First-principles data

[a learned potential, harmonic, on a structure that the potential relaxed and DFT didn't] AlCrO3 (R-3): lowest optical phonon at Γ (negative if imaginary) by a learned potential = 284 cm⁻¹, highest phonon at Γ without the LO shift by a learned potential = 749 cm⁻¹, lowest phonon among the waves that double the cell (negative if imaginary) by a learned potential = 183 cm⁻¹, most imaginary phonon (negative, or 0 if there is none) by a learned potential = 0 cm⁻¹, top of the phonon spectrum by a learned potential = 808 cm⁻¹, mean phonon frequency by a learned potential = 469 cm⁻¹
[PET-MAD, harmonic, on a structure that the potential relaxed and DFT didn't] rhombohedral TiGaSc2O6 (R-3, no. 148): lowest optical phonon at Γ (negative if imaginary) by a learned potential = 90 cm⁻¹, highest phonon at Γ without the LO shift by a learned potential = 770 cm⁻¹, lowest phonon among the waves that double the cell (negative if imaginary) by a learned potential = 36 cm⁻¹, most imaginary phonon (negative, or 0 if there is none) by a learned potential = 0 cm⁻¹, top of the phonon spectrum by a learned potential = 770 cm⁻¹, mean phonon frequency by a learned potential = 372 cm⁻¹
[a learned potential, harmonic, on a structure that the potential relaxed and DFT didn't] Ba2LaAu2Zn (P4/mmm): lowest optical phonon at Γ (negative if imaginary) by a learned potential = 37 cm⁻¹, highest phonon at Γ without the LO shift by a learned potential = 115 cm⁻¹, lowest phonon among the waves that double the cell (negative if imaginary) by a learned potential = 19 cm⁻¹, most imaginary phonon (negative, or 0 if there is none) by a learned potential = 0 cm⁻¹, top of the phonon spectrum by a learned potential = 126 cm⁻¹, mean phonon frequency by a learned potential = 71 cm⁻¹